Computed values

When C40 TiSi2 in P6222 is calculated with r2SCAN with the coupling to phonons, the electronic heat capacity coefficient calculated with r2SCAN, after any correction for spin-orbit interaction is 3.73 mJ/(mol K²). In the lab, TiSi2 (face-centred orthorhombic, Fddd) shows a Sommerfeld coefficient of 3.36 mJ/(mol K²) (single crystal, low-temperature heat capacity).
We ran r2SCAN, harmonic on zirconium copper carbide (Zr3CuC) in Cmcm and found that its upper edge divided by lower edge of the lowest-frequency gap in the r2SCAN phonon spectrum (set to 1 without a gap) is 1.87, its zero-point vibrational energy (ZPVE) from the r2SCAN meta-GGA is 43.1 meV/atom and its r²SCAN-calculated S_vib at 298 K is 140.0 J/(mol K).
We ran r2SCAN+rVV10 on amorphous La19.4Te17.2O63.4 (remark: a learned potential made the glass) and found that its phonon entropy at 300 K is 3.10 k_B per atom and its E_ZPE is 55.5 meV/atom.
When HfRh6Zn5 in Cmmm is calculated with r2SCAN, the energy above hull (E_hull) is 0.0 meV/atom, the E_coh per atom is 4.49 eV per atom, the DOS at the Fermi level is 0.36 per eV per atom, the unrenormalised electronic heat capacity coefficient is 10.1 mJ/(mol K²), the crystallographic density D_x is 11.2 g/cm³ and the formation energy E_f calculated with spin–orbit coupling (SOC) is -0.621 eV per atom.
When Pt in I4/mmm is calculated with r2SCAN, the energy above hull (E_hull) is 0.0 meV/atom, the E_coh per atom is 5.68 eV per atom, the DOS at the Fermi level is 1.07 per eV per atom, the unrenormalised electronic heat capacity coefficient is 2.52 mJ/(mol K²) and the crystallographic density D_x is 20.93 g/cm³. As measured, Pt (Fm-3m) has a cohesive energy of 5.852 eV per atom (0 K) and a Sommerfeld coefficient of 6.74 mJ/(mol K²) (low-temperature heat capacity). As measured, Pt (cubic, Fm-3m) has a density of 21.4 g/cm³.
We ran PBEsol+DMFT on platinum rhodium boride (PtRhB2) in F222 and found that its Sommerfeld coefficient is 5.300 mJ/(mol K²).
When tungsten chromium platinum nitride (WCr2PtN) in P4/mmm is calculated with PBEsol+DMFT, the Sommerfeld coefficient is 37.790 mJ/(mol K²).
When CaAu4In5 intermetallic in C2/m is calculated with r2SCAN, the energy above hull (E_hull) is 80 meV/atom, the E_coh per atom is 3.16 eV per atom, the DOS at the Fermi level is 0.36 per eV per atom, the unrenormalised electronic heat capacity coefficient is 8.5 mJ/(mol K²), the crystallographic density D_x is 9.97 g/cm³ and the formation energy E_f calculated with spin–orbit coupling (SOC) is -0.384 eV per atom.